First-principles data

Q: What does r²SCAN give for a (001)-oriented surface of YAg2Si2 (I4/mmm) (half a layer of Ag termination above Si)?
A: The outer atoms move out from slab middle (Ag) is -0.48 Å.